Calculated properties

[r²SCAN with the gap of HSE06, with independent particles] Nb4In2O11 (space group R-3c): film's extinction coefficient k at 248 nm = 1.64, film's refractive index n at 248 nm = 2.83
[r²SCAN, with independent particles] HoNi3Be2 (space group P6/mmm): film's extinction coefficient k at 248 nm = 2.17, film's refractive index n at 248 nm = 1.35